Calculated properties

1. MoSi (Pnma): r2SCAN shear modulus μ 137 GPa, E 343 GPa, Poisson's ratio ν 0.25, D_calc 7.36 g/cc, bulk modulus 229 GPa, AU 0.20